compound	space group	theory	T$_N$ (without 4f moments) [K]	mean-field ordering temperature excluding 4f moments [K]	Curie-Weiss temperature Θ$_{CW}$ (4f moments not included) [K]	spin wave (SW) bandwidth W$_{SW}$ [meV]	maximum magnon velocity [km s⁻¹]	minimum spin-wave velocity [km s⁻¹]
BaCoHo$_2$O$_5$	Pnma	r²SCAN+U	4.6	6.9	-5.0	1.5	0.89	0.21